Task: estimate the r2SCAN+D4 result for HfNbTe [P4/nmm].
Answer: conventional cell volume (Z = 2) 140.4 Å³

Q: What does r²SCAN give for NaFePt2 [Pnma]?
A: The cell volume is 271.0 Å³, the number of formula units Z is 4 and the volume per atom is 16.94 Å³.

Task: estimate the GAM result for NaScTe2 [R-3m].
Answer: conventional cell volume (hexagonal axes) 371.8 Å³, number of formula units Z 3 and volume per atom 30.99 Å³

Q: What does PBEsol give for Zr6AuGa [Pm-3]?
A: The conventional cell volume is 160.3 Å³, the number of atoms in the cell is 8 and the volume per atom is 20.04 Å³.

Task: estimate the HSE06 result for GaAl3As3Sb [P3m1].
Answer: conventional cell volume 195.8 Å³, number of atoms in the cell 8 and volume per atom 24.47 Å³

Q: What does r²SCAN give for Th2Ir3Si5 [Ibam]?
A: The volume of the unit cell is 692.4 Å³ and the number of formula units Z is 4.

Q: What does r²SCAN give for K3Mg4Ga4(NO)F24·H2O [P1]?
A: The unit cell volume is 544.0 Å³ and the number of atoms in the cell is 40.

Q: What does PBEsol give for CdSn2Se3 [Immm]?
A: The volume of the conventional unit cell (12 atoms) is 301.2 Å³.

Task: estimate the r²SCAN result for NaVO(PO4) [Cmme].
Answer: unit-cell volume 410.9 Å³ and number of atoms in the cell 32

Q: What does PBE give for CsMn2P2 [I4/mmm]?
A: The unit cell volume (Z = 2) is 215.5 Å³ and the volume per atom is 21.55 Å³.

Task: estimate the PBE result for KSbP2 [Fd-3m].
Answer: unit-cell volume 1510 Å³ and number of atoms in the cell 32

Q: What does r²SCAN give for Li3Ag [Fm-3m]?
A: The conventional cell volume is 269.7 Å³ and the number of formula units Z is 4.

Q: What does PET-MAD-S 1.6 (machine-learned potential) give for SnSi3Se8 [P-4]?
A: The unit cell volume is 330.9 Å³, the number of formula units Z is 1 and the volume per atom is 27.57 Å³.

Task: estimate the r2SCAN+rVV10 result for MgHgTe2 [R-3m].
Answer: unit cell volume (hexagonal axes) 421.7 Å³, number of formula units Z 3 and volume per atom 35.14 Å³

Q: What does r2SCAN+D3(BJ) give for LaH2Br [R-3m]?
A: The unit cell volume (hexagonal axes) is 444.4 Å³ and the number of atoms in the cell is 24.

Q: What does PET-OMat-S (machine-learned potential) give for Ca2CdSeO6 [R-3]?
A: The volume of the unit cell (hexagonal axes, 30 atoms) is 377.7 Å³.

Q: What does MACE-MPA-0 (machine-learned potential) give for LaCoPb [P4/nmm]?
A: The cell volume V is 152.8 Å³, the number of atoms in the cell is 6 and the volume per atom is 25.47 Å³.

Task: estimate the r²SCAN result for NaOsO3 [Pnma].
Answer: unit cell volume 215.8 Å³ and number of atoms in the cell 20

Q: What does r²SCAN give for CaMgSb2 [Pnma]?
A: The volume of the unit cell (Z = 4) is 448.6 Å³.

Task: estimate the SevenNet-0 (machine-learned potential) result for Ti5VAg8 [Cmmm] (remark: not the ground state).
Answer: unit cell volume (28 atoms) 488.2 Å³

Q: What does PBEsol give for CdS [Cm]?
A: The volume of the conventional unit cell (Z = 12) is 595.4 Å³ and the volume per atom is 24.81 Å³.

Task: estimate the PBEsol result for K4F3Br [Pmmm].
Answer: unit-cell volume (8 atoms) 186.5 Å³

Task: estimate the r²SCAN result for DyCdGa [P-62m].
Answer: unit cell volume 196.1 Å³ and number of formula units Z 3

Task: estimate the PBEsol result for K2AuH5 [I4mm].
Answer: cell volume V (16 atoms) 267.0 Å³

Q: What does r²SCAN give for Nb11W [Immm]?
A: The volume of the unit cell is 427.5 Å³, the number of atoms in the cell is 24 and the volume per atom is 17.81 Å³.

Task: estimate the PBE result for TiCrB3 [Cmcm].
Answer: unit cell volume (20 atoms) 169.4 Å³

Q: What does r2SCAN+D4 give for KFeO2 [Pbca]?
A: The volume of the conventional unit cell is 979.2 Å³ and the number of atoms in the cell is 64.

Q: What does r²SCAN give for NaSnSb [P63mc]?
A: The conventional cell volume is 190.8 Å³ and the number of formula units Z is 2.

Task: estimate the r2SCAN+rVV10 result for Tl2PbZrSe4 [C2/c].
Answer: unit cell volume (32 atoms) 902.1 Å³ and volume per atom 28.19 Å³

Task: estimate the PET-MAD-S 1.6 (machine-learned potential) result for Ga3P2As [Cmc21].
Answer: unit-cell volume 505.7 Å³ and number of formula units Z 4

Task: estimate the PBEsol result for AgBi3Se6 [P-1].
Answer: unit cell volume (Z = 1) 267.9 Å³ and volume per atom 26.79 Å³

Q: What does PBE give for Rb2PbO3 [Cmc21]?
A: The cell volume (Z = 4) is 514.3 Å³.